Computed values

According to DFT (PBEsol), tetragonal CoPt₄Ni in P4/mmm has a transverse speed of sound in a polycrystal of 2.450 km/s and an elastic Debye temperature of 341.9 K. According to DFT (r2SCAN), a (011)-oriented surface of monoclinic Cs₂TiW₂TeO₁₂ in C2/m has a surface energy of 0.7 J/m2. At the DFT (r2SCAN) level, CaSn2Ge in P4/mmm shows a field gradient Vzz (Ge) of 9.45 ×10²¹ V/m², a field gradient's asymmetry (Ge) of 0.00, a quadrupole coupling size (Ge) of 44.8 MHz and a highest NQR line (Ge) of 7.47 MHz. At the DFT (r2SCAN) level, rhombohedral Ba₃ScRhO₆ in R-3c shows an electronic permittivity of 4.85, an ionic permittivity of 10.2, a refractive index of 2.20, a birefringence of 0.188, a reflectance below the gap of 0.141 and an electronic polarisability of 22.7 Å³ per formula unit. According to r2SCAN+rVV10, a self-trapped hole in In2AlAs3 in I-4m2 (remark: no self-trapped carrier was found) has a trapping energy of 0.00 eV. At the DFT (r2SCAN) level, LiMn4Ir2Pt4Cu in P4/mmm shows a net moment of 0.0 μB/atom. According to r2SCAN+rVV10, monoclinic Rb₂B₂S₇ in C2/c has a hole mass (at 13° from c) of 3.1 m_e, a hole mass (along b) of 3.7 m_e and a hole mass (at 13° from the normal to the bc plane) of 7.8 m_e. At the MACE-MPA-0 (machine-learned potential) level, triclinic ScAlGa₂Nb₄O₁₆ in P1 shows a shear modulus (Hill average) of 61.09 GPa, a Young's modulus (Hill average) of 164.0 GPa, a highest zone-centre vibration of the computed cell of 782.5 cm⁻¹, an energy of mixing from ScGaNb2O8 and AlGaNb2O8 in the P-1 structure of 5.348 meV/atom, a Poisson's ratio (Hill average) of 0.343 and a longitudinal speed of sound in a polycrystal of 7.016 km/s. At the DFT (r2SCAN) level, the point defect Fe_Ru in orthorhombic TaRuP in Pnma (1 of 8 replaced) shows a lattice constant a of 6.275 Å, a lattice constant b of 3.695 Å, a lattice constant c of 7.132 Å, a mean distance from the doped site to its 4 nearest neighbours of 2.302 Å and a change in volume per atom of -1.249 %. According to r2SCAN+SOC, electrons in Al2CTe in I-42d (remark: The undoped crystal's own electrons and holes change the coefficient by 10 μV/K or more up to 10¹⁸ per cm³ at 900 K, and the second set's often at heavier doping and lower temperature too. Those values hang on the gap, and on giving electrons and holes the same relaxation time. r2SCAN usually makes a gap too narrow. HSE06 gives these bands a gap of 1.26 eV) has a Seebeck coefficient at 600 K (doping 1e+18 per cm³) of -439 μV/K, a Seebeck coefficient at 600 K (doping 1e+19 per cm³) of -246 μV/K and a Seebeck coefficient at 600 K (doping 1e+20 per cm³) of -92 μV/K. According to DFT (r2SCAN), orthorhombic TiV₄Ga in Cmmm has an energy of formation of -0.1 eV/atom. According to DFT (r2SCAN), monoclinic LiCdInSe₃ in Cm has an energy of formation of -0.9 eV/atom. According to hybrid DFT (HSE06), hexagonal Hf₂NSe in P6₃/mmc has a computed band gap of 0.0 eV. At the DFT (r2SCAN) level, Y4Ir2Au in R-3m shows an electrons per atom (filled shells, Y 4d) of 2.1, a band centre from the Fermi level (filled shells, Y 4d) of -2.42 eV, an electrons per atom (filled shells, Ir 5d) of 8.1, a band centre from the Fermi level (filled shells, Ir 5d) of -2.61 eV, an electrons per atom (filled shells, Au 5d) of 9.5 and a band centre from the Fermi level (filled shells, Au 5d) of -5.42 eV. At the DFT (r2SCAN) level, orthorhombic La₂Fe₅C₄ in Fmmm shows a mean Bader charge (La) of 1.32 e, a mean Bader charge (Fe) of 0.53 e and a mean Bader charge (C) of -1.33 e. At the DFT (r2SCAN) level, tetragonal Ba₂NiPtN in P4/mmm shows a reflectance (450 nm) of 41 %, a reflectance (550 nm) of 42 %, a reflectance (633 nm) of 42 % and a reflectance (650 nm) of 42 %.